When cubic GaCo$_{7}$ [Fm$\bar{3}$m] is calculated with r²SCAN, the interband contribution to ε$_{2}$ at 0.5 eV is 151, the interband contribution to ε$_{2}$ at 0.75 eV is 81, the interband contribution to ε$_{2}$ at 1 eV is 51, the interband contribution to ε$_{2}$ at 1.25 eV is 32, the interband contribution to ε$_{2}$ at 1.5 eV is 27 and the interband contribution to ε$_{2}$ at 2 eV is 18.